DFT results

| crystal | space group | functional | remark | result |
|---|---|---|---|---|
| Heusler MnCo2Sb | Fm-3m | PBE | - | total spin moment 6.00 μB per formula unit |
| Ag2 La4 N1 | C2/m | r²SCAN | - | net moment 0.95 μB per formula unit |
| NbMo5 | Cmmm | r²SCAN | - | net magnetic moment 0.00 μB/formula unit |
| Eu3 Rh4 Si16 | I4/mmm | PBE+U | another spin order may be lower | magnetic moment 6.83 μB per formula unit |
| Lu1 Pt1 Sn1 | F4̄3m | r2SCAN+rVV10 | - | net magnetic moment per formula unit 0.00 μB |
| Cl4 Cs2 O2 Pu1 | C2/m | r²SCAN | - | total magnetic moment 2.00 μB/formula unit |
| As2 Mn1 O9 Sr2 | C2/c | r²SCAN | another spin order may be lower | magnetic moment 3.00 μB/formula unit |
| Br2 Co2 O3 Te1 | Pccn | r2SCAN+U+rVV10 | - | magnetic moment per formula unit 0.00 μB |
| Mn1 Pt1 | P4/mmm | LDA | in its own antiferromagnetic order | total magnetic moment per formula unit 0.00 μB |
| Na2ZrS3 | P21/m | rev-vdW-DF2 | - | total magnetic moment 0.00 μB per formula unit |
| O6 Sr3 Te1 | P2₁/c | HSE06 | - | total spin moment 0.00 μB per formula unit |
| Co3 Ge1 Te4 | I4̄2m | r2SCAN+rVV10 | another spin order may be lower | net moment per formula unit 7.02 μB |
| chalcopyrite AgGaS₂ | - | HSE06 | - | net moment 0.00 μB/formula unit |
| Co1 O1 Te1 Zn1 | P3m1 | SCAN | another spin order may be lower | total spin moment 2.56 μB per formula unit |
| Pt7 Sc3 Si4 | C2/m | r²SCAN | - | total magnetic moment per formula unit 0.00 μB |
| O8 Ti1 V2 Zn1 | C2/m | r²SCAN | - | magnetic moment 0.00 μB per formula unit |